DFT results

| Crystal | Symmetry | Case | Method | Result |
|---|---|---|---|---|
| MgHgZn2S4 | I-42m, No. 121 | lithium atom occupying a magnesium lattice site (LiMg) | HSE06 hybrid DFT | (+/-) CTL above the VBM 0.70 eV; (+/-) CTL below the CBM 1.98 eV |
| wurtzite GaN | P63mc | C on Ga's site next to Fe on Ga's site | r2SCAN meta-GGA | (2+/+) CTL above the VBM 0.13 eV; (+/0) CTL above the VBM 1.71 eV |